- BaNb4O6 (001) (P4/mmm)/AlGaAs2 (100) (P-4m2) [zincblende (110)] stack: r2SCAN+rVV10 minimum distance across the interface d_min 2.75 Å, interface dipole potential -1.91 eV
- Mo3S4 in R-3: r2SCAN+rVV10 modulus of elasticity in shear 31.5 GPa, Young's modulus 83.2 GPa
- ferrobustamite (FeCa5Si6O18): r2SCAN+U m*_DOS (electrons) 1.0 m_0, Nc at 300 K 2.6e+19 cm^-3, energy difference from the first conduction band to the next with the same spin 0.13 eV, opposite-spin CB edge relative to the overall CB minimum 0.01 eV, hole DOS mass mdh 19 m_0, effective density of states in the valence band at 300 K 2.1e+21 cm^-3
- PdAgO2 in P2/m, #10, electron carriers: r2SCAN + SOC (remark: The undoped crystal's own electrons and holes change the coefficient by 10 μV/K or more up to 10¹⁸ per cm³ at 300 K, up to 10²⁰ at 600 K and up to 10²⁰ at 900 K, and the second set's often at heavier doping and lower temperature too. Those values hang on the gap, and on giving electrons and holes the same relaxation time. r2SCAN usually makes a gap too narrow. HSE06 gives these bands a gap of 1.23 eV) S (300 K, doping 1e+18 cm⁻³) -425 μV/K, S (300 K, doping 1e+19 cm⁻³) -361 μV/K, S (300 K, doping 1e+20 cm⁻³) -172 μV/K, S (300 K, doping 1e+21 cm⁻³) -42 μV/K